First-principles data

Sn2Ni4Sr [I4/mcm]
functional: r2SCAN
volume of the unit cell (28 atoms): 474.3 Å³
volume per atom: 16.94 Å³

YScS3 [Pnma]
functional: r2SCAN+rVV10
volume of the unit cell (Z = 4): 421.2 Å³

TiCoCl5 [C2/m]
functional: r2SCAN+U+rVV10
volume of the unit cell (Z = 4): 635.6 Å³

K4Br3F [Pm-3m]
functional: PET-OMAD-S (machine-learned potential)
volume of the unit cell: 257.3 Å³
number of atoms in the cell: 8
volume per atom: 32.16 Å³

AlGaMgS2Te2 [P1]
functional: SevenNet-0 (machine-learned potential)
volume of the unit cell: 192.2 Å³
number of atoms in the cell: 7

Al4CS4 [Cmc21]
functional: HSE06
volume of the unit cell: 711.7 Å³
number of atoms in the cell: 36

Co [Fm-3m]
functional: PBE
volume of the unit cell (4 atoms): 43.83 Å³

tungsten diboride [R-3m]
functional: LDA
volume of the unit cell (hexagonal axes): 160.3 Å³
number of atoms in the cell: 18

ZrHf2GeO8 [Pm]
functional: MACE-MPA-0 (machine-learned potential)
volume of the unit cell: 238.4 Å³
number of atoms in the cell: 12
volume per atom: 19.86 Å³

AlNaK2P2 [Ibam]
functional: r2SCAN+rVV10
volume of the unit cell: 594.0 Å³
number of formula units Z: 4

Ni3Li4F12 [P-1]
functional: r2SCAN+U
volume of the unit cell: 188.9 Å³
number of atoms in the cell: 19

InSbSi2Te6 [R3]
functional: r2SCAN+rVV10
volume of the unit cell (hexagonal axes, Z = 3): 951.9 Å³

NiCuSr2O4 [Amm2]
functional: r2SCAN+U
volume of the unit cell (16 atoms): 230.4 Å³
volume per atom: 14.40 Å³

Cu3SiO4 [I-42m]
functional: r2SCAN+U
volume of the unit cell (16 atoms): 177.1 Å³
volume per atom: 11.07 Å³

Mg9CdIn2 [P-3m1]
functional: HISS
volume of the unit cell: 269.0 Å³
number of atoms in the cell: 12
volume per atom: 22.42 Å³

Pd6HfSb [P4/mmm]
functional: r2SCAN
volume of the unit cell: 128.2 Å³
number of formula units Z: 1

rock-salt SnTe [Fm-3m]
functional: PBE
volume of the unit cell: 262.6 Å³
number of formula units Z: 4

Mo3Sc2Si4 [Pnma]
functional: r2SCAN
volume of the unit cell (Z = 4): 559.4 Å³

Si2GeO6 [C2]
functional: MACE-MPA-0 (machine-learned potential)
volume of the unit cell (18 atoms): 244.8 Å³

InP [P63/mmc]
functional: SevenNet-l3i5 (machine-learned potential)
volume of the unit cell: 86.90 Å³
number of formula units Z: 2

Pb2Sn2S3Te [Pmmm]
functional: optB86b-vdW
volume of the unit cell: 218.4 Å³
number of atoms in the cell: 8

AgHfF6 [I4/mmm]
functional: PET-OMAD-S (machine-learned potential)
volume of the unit cell (Z = 2): 294.7 Å³
volume per atom: 18.42 Å³

Al5Ir [Pmmm]
functional: PBEsol
volume of the unit cell: 89.78 Å³
number of formula units Z: 1
volume per atom: 14.96 Å³

GaPbMn6C2 [P4/mmm]
functional: SevenNet-0 (machine-learned potential)
volume of the unit cell: 120.4 Å³
number of formula units Z: 1

scandium sesquitelluride [R-3c]
functional: r2SCAN
volume of the unit cell (hexagonal axes): 915.9 Å³
number of atoms in the cell: 30

Pb5Sn3Rh4 [P-43m]
functional: PBEsol
volume of the unit cell (12 atoms): 272.3 Å³

MgSb4O11 [C2]
functional: r2SCAN
volume of the unit cell: 731.5 Å³
number of atoms in the cell: 64

Ga5N2PSbAs [Cm]
functional: r2SCAN
volume of the unit cell: 359.8 Å³
number of atoms in the cell: 20
volume per atom: 17.99 Å³

FeHgO2 [P21/c]
functional: r2SCAN+U
volume of the unit cell: 253.4 Å³
number of atoms in the cell: 16

strontium nitride hydride [R-3m]
functional: PBEsol+D3
volume of the unit cell (hexagonal axes, Z = 3): 225.0 Å³

InBP2 [P-4m2]
functional: PBE
volume of the unit cell (Z = 1): 72.21 Å³

Zn2MgS3 [Imm2]
functional: r2SCAN
volume of the unit cell: 246.4 Å³
number of atoms in the cell: 12